DFT results

crystal	space group	functional	total spin moment [μB/formula unit]
K2S2O5	P2_1/m	r2SCAN meta-GGA	0.00
AgSi31B16P16	C2	r2SCAN meta-GGA	0.97
C6H5O3N	P2_1	r2SCAN+rVV10	0.00
Li4FeCr3O8	P-4m2	PBE+U	0.00